Calculated properties

Compound & Symmetry & Case & Method & Remark & Result \\
\hline
LaCo$_2$Cu & R3m & - & DFT (r2SCAN) & - & Drude plasma frequency 2.38 eV; root mean square (RMS) electron velocity on the Fermi surface 2.34 ×10⁵ m/s; ρ$_{0λ}$ product 23.4 ×10⁻¹⁶ Ω m²; lowest plasma frequency ω$_p$ 2.14 eV; maximum plasma frequency 2.48 eV; resistivity × MFP along the best axis 21.0 ×10⁻¹⁶ Ω m² \\
Ir6ZnGa5 & Immm & - & DFT (r2SCAN) & - & perceptual lightness L* 74; CIELAB a* (+ red, − green) 1; yellowness (b*) 1; CIELAB chroma 2 \\
Ni3AuIn4 & Im-3m & - & DFT (PBEsol) & - & compression modulus 128 GPa \\
CuCr(NH$_3$)$_4$O$_4$ & C2/c & - & r2SCAN+rVV10 & - & effective hole mass parallel to b 32 m_e; valence-band hole effective mass at an angle of 2° to a 36 m_e \\
K$_2$LiTaO$_4$ & I$\bar{4}$ & - & DFT (r2SCAN) & - & density of states effective mass for electrons 0.59 m_e; effective density of states in the conduction band at 300 K 1.1e+19 cm^-3; energy offset of the second conduction band from the first 1.51 eV; hole eff. mass 13 m_e; hole density-of-states effective mass 29 m_e; hole effective density of states (Nv) at 300 K 3.9e+21 cm^-3 \\
MoIrCo$_5$Al & Amm2 & - & AM05 & - & N(E) within ~0.2 eV of E$_F$ 1.180 states/eV per atom \\
Hf$_3$SiO$_8$ & I$\bar{4}$2m & Al$_{\mathrm{Hf}}$ center, Wyckoff position 4d (0, 0.5, 0.25) & r2SCAN with HSE06 band edges & - & no. of unpaired e⁻ (charge +1) 0.00; no. of unpaired e⁻ (charge 0) 1; no. of unpaired e⁻ (charge -1) 0.00 \\
RhSF & P3m1 & Br$_{\mathrm{S}}$ center & hybrid DFT (HSE06) & - & transition level ε(+/0) measured from the VBM 1.28 eV; transition level ε(+/0) measured down from the CBM 0.76 eV; transition level ε(0/−) measured from the VBM 1.91 eV; transition level ε(0/−) measured down from the CBM 0.14 eV \\
Na$_4$CaCl$_6$ & Cmcm & - & DFT (r2SCAN) & - & ΔE$_{hull}$ 18 meV/atom; atomisation energy per atom 3.54 eV per atom; density 2.27 g/cm³ \\
Rb$_2$AgF$_5$ & P4/mmm & - & DFT (r2SCAN) & - & lowest q = 0 optical phonon frequency ν$_{opt}$ (minus sign if imaginary) 50.65 cm-1 \\
ZnIn$_2$F$_4$ & I4/mmm & - & DFT (r2SCAN) & - & m$_h$* (ab plane) 0.96 m_e; effective mass of holes in the c direction 5.3 m_e \\
La$_3$AgSiS$_7$ & P6$_3$ & Zr$_{\mathrm{La}}$ center & r2SCAN with HSE06 band edges & further charges may be stable & 0–0 transition energy for hole capture starting from charge state 0 2.11 eV; Franck–Condon relaxation energy on hole trapping by the 0 charge state 0.40 eV; average phonon energy for hole capture in charge state 0 26 meV; lower bound to the Huang-Rhys S factor for hole capture at a centre in charge state 0 15.3; classical barrier for nonradiative hole capture in charge state 0 1.85 eV; free-to-bound emission peak (radiative hole capture, initial q = 0) 1.71 eV \\